First-principles data

AlIn$_{2}$GaTeSeS$_{2}$ (No. 6) was studied in PET-OMAD-S+D3(BJ) (machine-learned potential), where its volume of the conventional unit cell equals 178.0 Å³ and its number of formula units Z equals 1.

CrRh$_{2}$ (No. 63) was studied in SevenNet-0 (machine-learned potential) (remark: doubtful: it relaxed to a cell whose proportions differ from the given one's by over 8%), where its unit-cell volume (12 atoms) equals 161.2 Å³.

Na$_{3}$O(OH) (No. 46) was studied in r²SCAN, where its volume of the unit cell (24 atoms) equals 331.7 Å³.

Within PET-OMAD-S (machine-learned potential), Ge$_{9}$C (No. 8) is found to have a volume of the unit cell (20 atoms) of 403.0 Å³ and a volume per atom of 20.15 Å³.

Within PET-OMAD-S (machine-learned potential), In5As4Sb (Imm2) is found to have a volume of the unit cell of 588.7 Å³ and a number of formula units Z of 2.

Within EAM (force field), Ni$_{7}$PdAu$_{6}$Al$_{2}$ (No. 5) is found to have a cell volume of 459.0 Å³ and a number of atoms in the cell of 32.

BaPd$_{2}$Al$_{3}$ (No. 191) was studied in LDA, where its cell volume V (Z = 1) equals 114.7 Å³ and its volume per atom equals 19.12 Å³.

Within r²SCAN, Sr$_{3}$Sc$_{2}$O$_{5}$Te (No. 123) is found to have a unit cell volume (Z = 1) of 190.6 Å³.

ilmenite-type NiTiO$_{3}$ was studied in PET-OMat-S (machine-learned potential) (remark: not the ground state), where its unit cell volume (hexagonal axes) equals 311.2 Å³, its number of formula units Z equals 6 and its volume per atom equals 10.37 Å³.

Within PBEsol, Cs2CrS2 (Ibam) is found to have a conventional cell volume of 626.4 Å³ and a number of formula units Z of 4.

Lu$_{2}$Ni$_{2}$O$_{7}$ (No. 227) was studied in LDA+U, where its conventional cell volume (88 atoms) equals 865.3 Å³ and its volume per atom equals 9.833 Å³.

Within r²SCAN, Cs2Mo15S19 (R-3c) is found to have a cell volume V (hexagonal axes) of 4501 Å³ and a number of formula units Z of 6.

Y$_{2}$Pt$_{5}$Cu$_{2}$Au (No. 127) was studied in r²SCAN, where its volume of the conventional unit cell equals 336.6 Å³, its number of formula units Z equals 2 and its volume per atom equals 16.83 Å³.

Within r2SCAN+rVV10, ZnSnSSe (P63mc) is found to have a volume of the conventional unit cell of 209.1 Å³ and a number of atoms in the cell of 8.

CsRbLiInCl6 (F-43m) was studied in MACE-MPA-0 (machine-learned potential), where its unit cell volume equals 1132 Å³, its number of atoms in the cell equals 40 and its volume per atom equals 28.29 Å³.

PbCuO2 (Imma) was studied in r2SCAN+U, where its volume of the unit cell (Z = 4) equals 228.0 Å³.

Within HSE06, LuNbGe4 (Amm2) is found to have a cell volume of 216.9 Å³ and a number of atoms in the cell of 12.

Within SCAN+rVV10, RuPdSi4 (R-3m) is found to have a cell volume (hexagonal axes, 18 atoms) of 272.0 Å³.

Within PBE, EuMgIn$_{3}$ (No. 119) is found to have a unit cell volume of 277.6 Å³ and a number of atoms in the cell of 10.

scheelite-type CaMoO$_{4}$ was studied in r²SCAN, where its unit cell volume equals 312.4 Å³ and its number of formula units Z equals 4.

Within r²SCAN, ordered YOBr$_{0.5}$Cl$_{0.5}$ (No. 160) is found to have a unit-cell volume (hexagonal axes) of 372.2 Å³ and a number of atoms in the cell of 18.

Rb$_{3}$TeH (No. 221) was studied in WC, where its volume of the conventional unit cell (Z = 1) equals 167.5 Å³.

Within PBE, Cr$_{5}$Te$_{8}$ (No. 164) is found to have a volume of the conventional unit cell of 333.0 Å³ and a number of atoms in the cell of 13.

Within rVV10, hexagonal WC (No. 187) is found to have a cell volume (2 atoms) of 21.52 Å³ and a volume per atom of 10.76 Å³.